{"compound": "orthorhombic ZnBe₂Se₃", "space_group": "Imm2", "method": "r²SCAN+rVV10", "bulk modulus B [GPa]": 76}
{"compound": "LuAlBr5Cl", "space_group": "P1", "method": "rVV10", "bulk modulus B [GPa]": 18}
{"compound": "rhombohedral Sc₃Rh₄Zn", "space_group": "R3̄m", "method": "r2SCAN", "bulk modulus B [GPa]": 157}
{"compound": "hexagonal BaRh₃Sn₂", "space_group": "P6/mmm", "method": "r2SCAN", "bulk modulus B [GPa]": 114}
{"compound": "rhombohedral BaCaPdCd", "space_group": "R3m", "method": "PBEsol", "bulk modulus B [GPa]": 27}
{"compound": "trigonal RaBi₂O₆", "space_group": "P3̄1m", "method": "PET-MAD-S 1.6 (machine-learned potential)", "bulk modulus B [GPa]": 69}
{"compound": "HfNi4Ir", "space_group": "F-43m", "method": "r2SCAN", "bulk modulus B [GPa]": 235}
{"compound": "tetragonal SrAuPtSi₂", "space_group": "I4̄m2", "method": "PET-OMAD-S (machine-learned potential)", "bulk modulus B [GPa]": 104}
{"compound": "triclinic C₆H₂₂F₄N₂Sn", "space_group": "P1̄", "method": "rVV10", "bulk modulus B [GPa]": 14}
{"compound": "cubic HfIr₂Zn", "space_group": "Fm3̄m", "method": "r2SCAN", "bulk modulus B [GPa]": 231}
{"compound": "orthorhombic NaIO₂F₂", "space_group": "Cmcm", "method": "r2SCAN", "bulk modulus B [GPa]": 32}
{"compound": "cubic PdGa₂", "space_group": "Fm3̄m", "method": "r2SCAN", "bulk modulus B [GPa]": 111}
{"compound": "orthorhombic Pd₆CuAu₂Zn₃", "space_group": "Cmmm", "method": "r2SCAN", "bulk modulus B [GPa]": 163}
{"compound": "tetragonal Rh₂WIn", "space_group": "P4/mmm", "method": "r2SCAN", "bulk modulus B [GPa]": 221}
{"compound": "Ho5Ni2Sb", "space_group": "I4/mcm", "method": "r2SCAN", "bulk modulus B [GPa]": 70}
{"compound": "rhombohedral Li₂MnSn₃O₈", "space_group": "R3̄m", "method": "r²SCAN+U", "bulk modulus B [GPa]": 101}
{"compound": "triclinic CuV₂Te₂O₁₀", "space_group": "P1̄", "method": "r2SCAN", "bulk modulus B [GPa]": 64}
{"compound": "hexagonal NiTa₃S₆", "space_group": "P6₃22", "method": "r2SCAN", "bulk modulus B [GPa]": 93}
{"compound": "orthorhombic Y₂AlS", "space_group": "Cmcm", "method": "r2SCAN", "bulk modulus B [GPa]": 74}
{"compound": "orthorhombic Sr₈Si₁₁", "space_group": "Imm2", "method": "r2SCAN", "bulk modulus B [GPa]": 49}
{"compound": "monoclinic Y₄PtSe₂S", "space_group": "P2/m", "method": "r2SCAN", "bulk modulus B [GPa]": 75}
{"compound": "Li2CuSb", "space_group": "P63/mmc", "method": "r2SCAN", "bulk modulus B [GPa]": 46}
{"compound": "rhombohedral NbSeS", "space_group": "R3m", "method": "r²SCAN+rVV10", "bulk modulus B [GPa]": 48}
{"compound": "MgNi3P2", "space_group": "C2/m", "method": "r2SCAN", "bulk modulus B [GPa]": 159}